First-principles data

crystal	symmetry	functional	remark	magnetic moment [μB per formula unit]
tetragonal NiFe2Mn	P4/mmm	DFT-r2SCAN	-	9.88
monoclinic Nb2Lu4K2Rb2O13	C2/c	DFT-r2SCAN	-	0.00
tetragonal Ga5Zn3La2	P-4m2	DFT-PBEsol	-	0.00
orthorhombic AsO2	Pnma	HSE06+D3	-	0.00
tetragonal Be2CdHgTe4	I-4	r²SCAN+rVV10	-	0.00
cubic V3TiN4	Pm-3m	DFT-r2SCAN	-	0.00
tetragonal Mn2LaSi2	I4/mmm	DFT-r2SCAN	other calculations of this phase find no net moment	4.12
trigonal Lu2CH2	P-3m1	DFT-r2SCAN	-	0.00
tetragonal Ga2Pd2Pr	P4/nmm	DFT-r2SCAN	4f moments left out	0.00
TlMn2In2Cl7	C2/m	r²SCAN+U+rVV10	-	0.00
Heusler InZrAu2	-	DFT-PBEsol	-	0.00
YIn3Se6	R3	DFT-r2SCAN	-	0.00
orthorhombic TiYLiO4	Pnma	DFT-r2SCAN	-	0.00
DyAl2PBr6	Cmcm	r²SCAN+rVV10	4f moments left out	0.00
cubic AlMo2Ti	Fm-3m	DFT-r2SCAN	the magnetic order is undecided	0.93
monoclinic AgPS3	C2/m	r²SCAN+rVV10	-	0.00
monoclinic WCd3Hg8Te8S4	Cm	DFT-r2SCAN	-	0.00
tetragonal Ni8Zr	I4/mmm	DFT-r2SCAN	-	3.23
BaTbPt4	F-43m	DFT-r2SCAN	4f moments left out	0.00
orthorhombic Sc2Pt8Si3Bi2	Cmce	DFT-r2SCAN	-	0.00
monoclinic Cu4Ni3	C2/m	DFT-PBEsol	-	0.38
BaNb4O6	P4/mmm	DFT-r2SCAN	-	0.00
cubic Al2CoRh	Pm-3m	DFT-PBEsol	-	0.16
tetragonal Sn2Ni2Pr	I4/mmm	r²SCAN+rVV10	4f moments left out	0.00